Computed values

SevenNet-l3i5 (machine-learned potential) run on ZnLaCa (I4mm, tetragonal) finished: volume of the conventional unit cell = 185.3 Å³, number of formula units Z = 2
r2SCAN+D4 run on rh-In2O3 finished: volume of the conventional unit cell (hexagonal axes, 30 atoms) = 379.9 Å³